Calculated properties

We ran DFT (r2SCAN) on Ti5Mo4Pd (P4/mmm) and found that its number of electrons in occupied 3d states per Ti atom is 2.8, its mean energy of the filled titanium 3d states measured from the Fermi level is -1.53 eV, its number of electrons in occupied 4d states per Mo atom is 5.5, its mean energy of the filled molybdenum 4d states measured from the Fermi level is -1.73 eV, its number of electrons in occupied 4d states per Pd atom is 9.2 and its mean energy of the filled palladium 4d states measured from the Fermi level is -3.83 eV.